Calculated properties

| compound | space group | system | expt. | theory | remark | result |
|---|---|---|---|---|---|---|
| InLu2Si2 | Immm | in the unit cell of Lu2AlSi2 | - | AM05 | - | theoretical band gap E_g 0.00 eV |
| 1L-PtO2/1L-PdS2 | - | - | - | r2SCAN+rVV10 with HSE06 band edges | this method failed a lab check: barrier for holes | ΔE_v (PdS2 relative to PtO2) 1.83 eV |
| SrTaF7 | P21/m | O on F's site, site 4f at 0.19 0.08 0.64 | - | r2SCAN with HSE06 band edges | - | ZPL position for electron capture by a center of charge 0 4.11 eV; Franck–Condon shift for electron capture at charge 0 2.08 eV; average phonon energy ⟨ħω⟩ for electron trapping at a defect of charge 0 45 meV; lower bound on the Huang–Rhys factor S for electron capture in charge state 0 46.1; classical nonradiative multiphonon (NMP) barrier for electron capture in charge state 0 0.49 eV; free-to-bound emission peak (radiative electron capture, initial q = 0) 2.03 eV |
| BiNiPbF | P4/nmm | - | - | DFT (LDA) | - | average DOS within approximately ±0.2 eV of the Fermi level 0.642 states/eV per atom |
| Pd3Ba4 | I-43d | - | - | DFT-r2SCAN | - | bulk modulus B 27 GPa |
| InPd5 | R32 | - | - | DFT-r2SCAN | - | frequency of the lowest Γ-point optical mode (negative values denote imaginary frequencies) 76.80 cm⁻¹ |
| Na2Tl3AgBr6 | C2/m | - | - | r2SCAN+rVV10 | - | principal EFG component V_zz at the Na site 0.173 ×10²¹ V/m²; asymmetry parameter η of the Na EFG tensor 0.15; Na NQCC (absolute value) 0.435 MHz; maximum sodium nuclear quadrupole resonance (NQR) frequency 0.218 MHz; principal EFG component V_zz at the Ag site -1.67 ×10²¹ V/m²; asymmetry parameter η of the Ag EFG tensor 0.81 |
| RhSc3Si3 | Pnma | V_Rh^{×}, Rh-rich limit | - | DFT-r2SCAN | - | formation enthalpy 3.62 eV |
| beryllium aluminate | Fd-3m | start: r²SCAN | BeAl2O4 (Pnma): band gap = 9.0 eV (approximate value) | GW (G₀W₀@r2SCAN) | - | theoretical band gap E_g 10.24 eV |
| R-3m Ba3As2O8(01-12) on Ia-3 La2O3(110) | - | - | - | r2SCAN+rVV10 | - | ideal work of separation 1.04 J/m2; minimum distance across the interface d_min 2.36 Å; interfacial dipole shift 0.56 eV |
| Li3Mg2USe6 | C2/m | - | - | DFT-r2SCAN | - | energy above the convex hull 0.0 meV/atom; atomization energy per atom 3.86 eV/atom; crystallographic density D_x 5.08 g/cm³; formation energy E_f calculated with spin–orbit coupling (SOC) -1.471 eV/atom |
| AlRh3Zr2 | P63/mmc | - | - | DFT-r2SCAN | - | position of the reflectivity dip 490 nm; reflectance at the dip 56 % |
| gamma-molybdenum monocarbide | P-6m2 | +3.6% [0001]/[11-20] shear strain | unstrained MoC (phase not stated): band gap = 0 eV (a metal, no gap) | DFT-HSE06 | - | theoretical band gap E_g 0.00 eV |
| Y6N5 | C2/m | - | - | DFT-r2SCAN | - | mean Y on-site force constant 186 N/m; mean N on-site force constant 131 N/m |
| ScYN2 | R-3m | at a temperature of 300 K | - | DFT-r2SCAN | - | phonon frequency at 50% of cumulative κ_lat (grain size 100 nm) 160 cm⁻¹; phonon frequency at 90% of cumulative κ_lat (grain size 100 nm) 372 cm⁻¹ |
| Mo2W2Si7Ge | I4mm | - | - | AM05 | - | V/N 13.4 A^3/atom |
| NbTa2Ti8 | C2/m | - | - | DFT-r2SCAN | - | μ_Ta 0.05 μB; μ_Nb 0.41 μB |
| Zr10GeSb6 | P-31m | - | - | DFT-r2SCAN | - | bandwidth of hyperbolic dispersion 0.00 eV; average interband contribution to Im(ε) in the 800–2500 nm range 39 |
| TbCoGe | Pnma | - | - | DFT-r2SCAN | - | net non-4f magnetic moment 0.00 μB per formula unit |
| ordered Mg0.25Zn0.75S | I-42m | S_i | - | r2SCAN with HSE06 band edges | - | unpaired-electron count n_unp at a net charge of +2 0.00; unpaired-electron count n_unp at a net charge of +1 1; unpaired-electron count n_unp at a net charge of 0 0.00; unpaired-electron count n_unp at a net charge of -2 0.00 |
| Mg3Ga2O6 | R3m | on the lattice of Mg3In2O6 | - | DFT-r2SCAN | - | theoretical band gap E_g 2.17 eV |
| Al3GaPAs3 | Amm2 | - | - | M05-2X | - | theoretical minimum direct band gap 4.048 eV |
| Rh2Ni3 | R-3m | - | - | DFT-r2SCAN | - | magnetization M 0.77 μB/atom |
| C14H26NiO6 | P-1 | - | - | r2SCAN+rVV10 shifted to the HSE06 gap | - | RI (long-wavelength limit) 1.65; high-frequency dielectric constant ε_∞ 2.71; 589 nm refractive index 1.67; long-wavelength birefringence 0.201; 589 nm birefringence 0.234; V_d 32 |